Calculated properties

* CsKPdF6 [F-43m, No. 216]: SCAN cell volume V 623.7 Å³, number of atoms in the cell 36
* In2ScAlN4 [Pm]: GGA-PBEsol conventional cell volume 110.6 Å³, number of formula units Z 1
* Te2AsPI2 [Pm]: rVV10 conventional cell volume 190.9 Å³, number of atoms in the cell 6
* Ni4Rh5Cu [P4/mmm]: r²SCAN unit cell volume (10 atoms) 122.8 Å³
* HgPb4Se5 [R-3m, No. 166]: GFN1-xTB (tight binding) volume of the conventional unit cell (hexagonal axes) 761.1 Å³, number of atoms in the cell 30
* Cu3Al5 [Pmmm, No. 47]: GGA-PBEsol conventional cell volume 111.6 Å³, number of formula units Z 1
* Mg2ScTaO6 [Pmm2, No. 25]: MACE-MPA-0 (machine-learned potential) volume of the conventional unit cell (Z = 1) 140.3 Å³, volume per atom 14.03 Å³
* Fe [Fm-3m, No. 225]: r²SCAN (remark: doubtful) unit cell volume 39.73 Å³, number of atoms in the cell 4
* LaRhSn3 [I4mm]: rev-vdW-DF2 volume of the conventional unit cell 262.0 Å³, number of atoms in the cell 10
* NiVO3 [C2/m]: r²SCAN unit cell volume 197.8 Å³, number of formula units Z 4, volume per atom 9.890 Å³
* Ni4V2Ge5 [Ibam]: PET-MAD-S 1.6 (machine-learned potential) unit cell volume (44 atoms) 605.1 Å³, volume per atom 13.75 Å³
* Zn3CuO4 [Pm-3m, No. 221]: vdW-DF3-opt1 cell volume V (8 atoms) 76.98 Å³